V6MnNi [P4/mmm] / r2SCAN / Mn local moment 1.72 μB / Ni local moment -0.23 μB